Computed values

According to r2SCAN+rVV10, amorphous La50Zr50 oxynitride with 30% N (remark: a learned potential made the glass) has a phonon entropy at room temperature of 2.77 k_B per atom and a zero-point energy per atom of 58.2 meV per atom.

According to r2SCAN+rVV10, melt-quenched amorphous silicon aluminum strontium lithium oxide (Al/(Si+Al+Sr+Li) = 0.15, Sr/(Si+Al+Sr+Li) = 0.12, Li/(Si+Al+Sr+Li) = 0.1) (remark: a learned potential made the glass) has a phonon entropy at room temperature of 1.89 k_B per atom and a zero-point energy per atom of 95.5 meV per atom.

According to r2SCAN+rVV10, melt-quenched amorphous Ge–Sb–Se (7 at.% Ge, 10 at.% Sb and 83 at.% Se) (remark: a learned potential made the glass) has a phonon entropy at room temperature of 5.29 k_B per atom and a zero-point energy per atom of 24.4 meV per atom.

According to r2SCAN+rVV10, melt-quenched amorphous silicon titanium calcium boron oxide (Ti/(Si+Ti+Ca+B) = 0.21, Ca/(Si+Ti+Ca+B) = 0.13, B/(Si+Ti+Ca+B) = 0.1) (remark: a learned potential made the glass) has a phonon entropy at room temperature of 1.89 k_B per atom and a zero-point energy per atom of 95.8 meV per atom.

According to r2SCAN+rVV10, melt-quenched amorphous IGTO (In:Sn:Ga = 39:39:22) (remark: a learned potential made the glass) has a phonon entropy at room temperature of 2.48 k_B per atom and a zero-point energy per atom of 66.2 meV per atom.

At the r2SCAN+rVV10 level, melt-quenched amorphous indium silicon oxide (Si/(In+Si) = 0.17) (remark: a learned potential made the glass) shows a phonon entropy at room temperature of 2.54 k_B per atom and a zero-point energy per atom of 68.2 meV per atom.

According to r2SCAN+rVV10, melt-quenched amorphous indium silicon tin oxide (Si/(In+Si+Sn) = 0.28, Sn/(In+Si+Sn) = 0.11) (remark: a learned potential made the glass) has a phonon entropy at room temperature of 2.36 k_B per atom and a zero-point energy per atom of 74.7 meV per atom.

At the r2SCAN+rVV10 level, melt-quenched amorphous Si–N–O–H (62 at.% Si, 7 at.% N, 7 at.% O and 24 at.% H, 2.322 g/cm3) (remark: a learned potential made the glass) shows a phonon entropy at room temperature of 1.80 k_B per atom and a zero-point energy per atom of 109 meV per atom.

At the DFT-r2SCAN level, melt-quenched amorphous Mn–B–P (60 at.% Mn, 31 at.% B and 9 at.% P) (remark: a learned potential made the glass) shows a phonon entropy at room temperature of 2.65 k_B per atom and a zero-point energy per atom of 58.0 meV per atom.

At the r2SCAN+rVV10 level, amorphous In68Si26Al6 oxide (remark: a learned potential made the glass) shows a phonon entropy at room temperature of 2.37 k_B per atom and a zero-point energy per atom of 74.7 meV per atom.

At the r2SCAN+rVV10 level, amorphous Si66Zn18Al16 oxide (remark: a learned potential made the glass) shows a phonon entropy at room temperature of 1.85 k_B per atom and a zero-point energy per atom of 96.4 meV per atom.

According to r2SCAN+rVV10, amorphous As6Se94 (remark: a learned potential made the glass) has a phonon entropy at room temperature of 5.40 k_B per atom and a zero-point energy per atom of 24.2 meV per atom.